First-principles data

DFT-r2SCAN gives GdCuOSe in P4/nmm a cell volume per atom of 16.7 A^3/atom.